Computed values

Formula, Symmetry, Functional, Result
trifluoroiodomethane, Cmce, r2SCAN+rVV10, cell volume V 782.8 Å³; number of atoms in the cell 40
Al2SbAs, Cmmm, DFT (r2SCAN), cell volume V (16 atoms) 437.3 Å³
ZrRuIrAl, F-43m, PET-OMat-S+D3(BJ) (machine-learned potential), cell volume V (16 atoms) 244.2 Å³
Mg3Hg4S5Se2, R3m, HSEsol, "cell volume V (hexagonal axes, Z = 3) 1043 Å³"
MgLaAg2Hg2, P-3m1, DFT (r2SCAN), cell volume V (Z = 1) 139.4 Å³; volume per atom 23.23 Å³
CrNi6P, P4/mmm, DFT-PBEsol, cell volume V (Z = 1) 83.66 Å³
CoAlSn, Pnma, DFT-PBEsol, cell volume V 195.0 Å³; number of atoms in the cell 12; volume per atom 16.25 Å³
TaWGe2Si2, Cm, MACE-MPA-0 (machine-learned potential), cell volume V (24 atoms) 357.3 Å³; volume per atom 14.89 Å³
YB2C2, P4/mbm, DFT-PBEsol, cell volume V 99.71 Å³; number of formula units Z 2
Ga4Bi3N, Pm-3m, DFT (LDA), cell volume V (8 atoms) 174.5 Å³
sodium pertechnetate, I-42m, DFT (r2SCAN), cell volume V 177.5 Å³; number of atoms in the cell 12
Ta2WMo5, I4/mmm, optB88-vdW, cell volume V (16 atoms) 262.3 Å³
Yb(NO3)3, P21/c, r2SCAN+rVV10, cell volume V (Z = 4) 619.8 Å³
BaCoN, P4/mmm, DFT (r2SCAN), cell volume V 59.49 Å³; number of formula units Z 1
TiZnIr2, P4/mmm, DFT-PBEsol, cell volume V (Z = 1) 55.59 Å³
LaScPt2Zn, F222, PET-OMat-S (machine-learned potential), cell volume V (20 atoms) 423.6 Å³
Ca2Pt8Si, P-6m2, DFT (r2SCAN), cell volume V 200.6 Å³; number of atoms in the cell 11
TiNiSiH, P-6m2, DFT-PBEsol, cell volume V 41.68 Å³; number of atoms in the cell 4
NbNiAl2, I-4m2, DFT-PBEsol, cell volume V 115.7 Å³; number of atoms in the cell 8; volume per atom 14.47 Å³
In2GaBSb2P2, Pmm2, DFT (LDA), cell volume V 187.1 Å³; number of formula units Z 1; volume per atom 23.39 Å³
ZnSe, P6422, SCAN, cell volume V 122.6 Å³; number of formula units Z 3
CsLaTe2, R-3m, PET-MAD-S 1.6 (machine-learned potential), cell volume V (hexagonal axes) 521.2 Å³; number of atoms in the cell 12; volume per atom 43.43 Å³
CaAg2, Imma, DFT (r2SCAN), cell volume V 276.5 Å³; number of atoms in the cell 12
LaZn, Pm-3m, DFT (r2SCAN), cell volume V 52.89 Å³; number of formula units Z 1
NiZnAl4, I4_1/amd, r2SCAN+rVV10, cell volume V 381.9 Å³; number of atoms in the cell 24; volume per atom 15.91 Å³
CsAgSiF6, P312, DFT (r2SCAN), cell volume V 171.4 Å³; number of atoms in the cell 9; volume per atom 19.04 Å³
ThNi2Sn2, P4/nmm, DFT (r2SCAN), cell volume V (Z = 2) 196.8 Å³; volume per atom 19.68 Å³
Rb2Cr3O6, P-31m, r2SCAN+U, cell volume V (Z = 1) 150.3 Å³; volume per atom 13.66 Å³
SrCaAu4O8, I-4, revPBE, cell volume V 402.9 Å³; number of formula units Z 2
In2CF2, P-3m1, DFT-PBEsol, cell volume V 65.47 Å³; number of formula units Z 1; volume per atom 13.09 Å³
wurtzite-stannite copper zinc germanium sulfide, -, DFT (r2SCAN), cell volume V (Z = 2) 296.6 Å³; volume per atom 18.54 Å³
SrPd2BiP, I4mm, DFT (r2SCAN), cell volume V (10 atoms) 219.2 Å³